DFT results

PBEsol run on ScAl2N3 in P3m1 finished: cell volume V (6 atoms) = 70.16 Å³
r²SCAN+rVV10 run on C₈H₂₆Al₂N₄ in P1̄, No. 2 finished: volume of the unit cell (40 atoms) = 325.8 Å³
r²SCAN+rVV10 run on FrAtCl4 in C2/c finished: unit-cell volume = 825.8 Å³, number of atoms in the cell = 24
PBEsol run on HgAsP in I2₁2₁2₁, No. 24 finished: unit cell volume (Z = 4) = 282.6 Å³
PBEsol run on gallium(III) antimonide-I finished: unit cell volume = 228.3 Å³, number of atoms in the cell = 8
optB86b-vdW run on rhombohedral elemental antimony in R3̄m, No. 166 finished: cell volume (hexagonal axes) = 186.1 Å³, number of atoms in the cell = 6, volume per atom = 31.01 Å³
MACE-MPA-0 (machine-learned potential) run on GaSc₂InO₆ in R3, No. 146 finished: unit cell volume (hexagonal axes) = 354.3 Å³, number of atoms in the cell = 30
SevenNet-l3i5 (machine-learned potential) run on germanium(IV) nitride in P31c, No. 159 finished: unit-cell volume (28 atoms) = 357.3 Å³